Calculated properties

Formula	Symmetry	System	Method	Remark	Result	experiment
Bi2O3(010)/Te(10-10) stack	-	-	r2SCAN+rVV10	-	work of separation 0.33 J/m²; shortest distance across 2.38 Å; interface dipole -0.56 eV	-
rhombohedral RhS2Te	R-3m, No. 166	(11-20) surface, slab thickness = 10.6 Å	r2SCAN+SOC	-	density of states within about 0.2 eV of the Fermi level 0.378 states/eV per atom	-
Mg3Cd(CO3)4	R32	-	HSE	-	theoretical band gap 5.8 eV	-
trigonal F6PtRb2	P-3m1, No. 164	-	r²SCAN	-	mean Bader basin volume (Rb) 23.9 Å³; mean Bader basin volume (Pt) 12.2 Å³; mean Bader basin volume (F) 14.4 Å³	-
rhombohedral BaF6Si	R-3m, No. 166	(01-12) surface, top layer a half-occupied layer of F, then 2 F and BaSi, from the bulk band edges	r²SCAN	-	surface ionization energy 9.1 eV	-
monoclinic LaNbO4	P2_1/c, No. 14	-	r²SCAN	-	density 5.95 g/cm³; energy above competing phases 27 meV/atom; cohesive energy 7.02 eV/atom	LaNbO4 (monoclinic, C2/c): density 5.906 g/cm³ (powder, X-ray density, XRD unit cell)
orthorhombic ordered YHf0.5Ti1.5Ir2	C222, No. 21	-1.6% strain applied along the [100] axis	r²SCAN	-	longest distance from Hf to its first shell of neighbours 2.611 Å; mean transverse strain 0.555 %	-
tetragonal NiPd2Zn	P4/mmm, No. 123	double counting: fixed, bands: r2scan, kelvin: 600	r2SCAN+DMFT at 600 K with a fixed double counting, paramagnetic	-	paramagnet's gap by DMFT 0.0 eV; paramagnet's largest lasting local moment along one axis by DMFT 0.62 μB; largest instantaneous local moment along one axis by DMFT 1.01 μB	-
Hf2ZrZn	P4mm	-	r²SCAN	metallic, and in good metals electrons carry most of the heat	bulk over shear modulus 2.11; longitudinal sound speed 4.13 km/s; transverse sound speed 2.23 km/s; mean sound speed 2.49 km/s; Debye temperature 270 K; minimum lattice thermal conductivity 0.64 W/(m K)	-
rhombohedral CuInLaPd	R3m, No. 160	-	r²SCAN	-	mean Bader charge (La) 1.49 e; mean Bader charge (Pd) -1.03 e; mean Bader charge (Cu) -0.48 e; mean Bader charge (In) 0.02 e	-
triclinic BeGeNa2SSe3	P1, No. 1	under biaxial strain of +0.75% in the (001) plane	HSE	-	theoretical band gap 3.2 eV	-
tetragonal BiK2NaO4	I-4, No. 82	-	r²SCAN	-	hole mass (in the ab plane) 9.0 m_e; hole mass (along c) 6.0 m_e	-